monoclinic C$_{14}$H$_{9}$BrN$_{4}$O [C2/m] / r2SCAN+rVV10 / mean Bader basin volume (C) 9.5 Å³ / mean Bader basin volume (H) 6.5 Å³ / mean Bader basin volume (O) 18.6 Å³ / mean Bader basin volume (N) 13.0 Å³ / mean Bader basin volume (Br) 38.4 Å³